Simulation summary

## CrNiP [Pnma]
DFT-r2SCAN results
remark: not the ground state
net moment: 3.01 μB/formula unit